crystal	space group	case	functional	lowest Γ-point phonon frequency excluding acoustic modes (imaginary reported as negative) [cm-1]
NiSi2	Fm-3m	-0.75% biaxial strain in the (001) plane	PBEsol	311.6